{"formula": "Nb2O14Ti5", "sg": "Cmmm", "xc": "r2SCAN+U", "magnetisation μ0M [T]": 0.051, "Fermi-level spin polarization [%]": 95}
{"formula": "Ag3AuBa6", "sg": "P21/m", "xc": "DFT-r2SCAN", "magnetisation μ0M [T]": 0.017, "Fermi-level spin polarization [%]": -15}
{"formula": "Co3Ir3Ni2", "sg": "C2/m", "xc": "DFT-r2SCAN", "magnetisation μ0M [T]": 1.10, "Fermi-level spin polarization [%]": -37}
{"formula": "Cd2Cl9CrRb3", "sg": "C2/m", "xc": "r2SCAN+U+rVV10", "magnetisation μ0M [T]": 0.12}
{"formula": "As4Ca2PtRh3", "sg": "P-4m2", "xc": "DFT-r2SCAN", "magnetisation μ0M [T]": 0.038, "Fermi-level spin polarization [%]": -7}
{"formula": "CuMn3Pt4", "sg": "Pmmm", "xc": "DFT-r2SCAN", "magnetisation μ0M [T]": 0.46, "Fermi-level spin polarization [%]": 37}
{"formula": "F8Pu2Y", "sg": "C2/m", "xc": "DFT-r2SCAN", "magnetisation μ0M [T]": 0.69, "Fermi-level spin polarization [%]": 100}
{"formula": "Mn11Fe(PO4)12", "sg": "Pm", "xc": "r2SCAN+U", "magnetisation μ0M [T]": 0.014}
{"formula": "Ta3Fe2Ru", "sg": "P4/mmm", "xc": "DFT-r2SCAN", "magnetisation μ0M [T]": 0.34, "Fermi-level spin polarization [%]": 60}
{"formula": "F8NaNp2", "sg": "C2/m", "xc": "r2SCAN+U", "magnetisation μ0M [T]": 0.58, "Fermi-level spin polarization [%]": 100}
{"formula": "Cl6CoKV", "sg": "C2", "xc": "r2SCAN+U+rVV10", "magnetisation μ0M [T]": 0.050}
{"formula": "AlGe2Y3", "sg": "Pnma", "xc": "DFT-r2SCAN", "magnetisation μ0M [T]": 0.041, "Fermi-level spin polarization [%]": 19}
{"formula": "AlCrGeO6", "sg": "P42nm", "xc": "r2SCAN+U", "magnetisation μ0M [T]": 0.14, "Fermi-level spin polarization [%]": 100}
{"formula": "NpSe6Sr2Tl3", "sg": "C2/m", "xc": "r2SCAN+rVV10", "magnetisation μ0M [T]": 0.063}
{"formula": "CeHgSbO", "sg": "P4/nmm", "xc": "DFT-r2SCAN", "magnetisation μ0M [T]": 0.13}
{"formula": "KLi2SiF8", "sg": "P-1", "xc": "DFT-r2SCAN", "magnetisation μ0M [T]": 0.079}
{"formula": "AgCsO8Ru2", "sg": "R-3", "xc": "DFT-r2SCAN", "magnetisation μ0M [T]": 0.11, "Fermi-level spin polarization [%]": 100}
{"formula": "Li3Np2PuSe6", "sg": "C2/m", "xc": "DFT-r2SCAN", "magnetisation μ0M [T]": 0.51}
{"formula": "Ge2RuY2", "sg": "C2/m", "xc": "DFT-r2SCAN", "magnetisation μ0M [T]": 0.021, "Fermi-level spin polarization [%]": 26}
{"formula": "Fe3Ge", "sg": "Pm-3n", "xc": "DFT-r2SCAN", "magnetisation μ0M [T]": 1.88, "Fermi-level spin polarization [%]": -14, "measured": "Fe3Ge (hexagonal D0_19 (ε), P63/mmc): saturation moment per atom = 1.65 μB (0 K)"}
{"formula": "Mg30ZnNbO32", "sg": "P4/mmm", "xc": "DFT-r2SCAN", "magnetisation μ0M [T]": 0.058}
{"formula": "Ba5In3", "sg": "P4/ncc", "xc": "DFT-r2SCAN", "magnetisation μ0M [T]": 0.022, "Fermi-level spin polarization [%]": 62}
{"formula": "Fe2CoNi8", "sg": "C2/m", "xc": "DFT-r2SCAN", "magnetisation μ0M [T]": 1.33, "Fermi-level spin polarization [%]": -64}
{"formula": "C22H32CuF2N4O6", "sg": "P-1", "xc": "r2SCAN+rVV10", "magnetisation μ0M [T]": 0.021}